{"compound": "monoclinic Sm₃OSF₅", "space_group": "Pm, monoclinic", "method": "r²SCAN", "samarium 5d occupation number per atom": 1.2, "centroid of the occupied Sm 5d PDOS (E_VBM = 0) [eV]": -3.70, "oxygen 2p occupation number per atom": 4.9, "centroid of the occupied O 2p PDOS (E_VBM = 0) [eV]": -1.50, "sulfur 3p occupation number per atom": 4.8, "centroid of the occupied S 3p PDOS (E_VBM = 0) [eV]": -0.81}
{"compound": "MgPt5Zn2", "space_group": "I4/mmm", "method": "r²SCAN", "platinum 5d occupation number per atom": 9.2, "normalized first moment of the occupied Pt 5d projected density of states about EF [eV]": -3.21, "zinc 3d occupation number per atom": 10, "normalized first moment of the occupied Zn 3d projected density of states about EF [eV]": -7.39}
{"compound": "Zr3SiO", "space_group": "Cmcm", "method": "r²SCAN", "zirconium 4d occupation number per atom": 3.0, "normalized first moment of the occupied Zr 4d projected density of states about EF [eV]": -2.26, "silicon 3p occupation number per atom": 3.0, "normalized first moment of the occupied Si 3p projected density of states about EF [eV]": -3.02, "oxygen 2p occupation number per atom": 4.8, "normalized first moment of the occupied O 2p projected density of states about EF [eV]": -6.92}
{"compound": "monoclinic BiSc₄AsSe₂", "space_group": "P2/m, monoclinic", "method": "r²SCAN", "scandium 3d occupation number per atom": 1.9, "normalized first moment of the occupied Sc 3d projected density of states about EF [eV]": -2.96, "bismuth 6s occupation number per atom": 1.6, "normalized first moment of the occupied Bi 6s projected density of states about EF [eV]": -11.56, "bismuth 6p occupation number per atom": 3.9, "normalized first moment of the occupied Bi 6p projected density of states about EF [eV]": -2.90}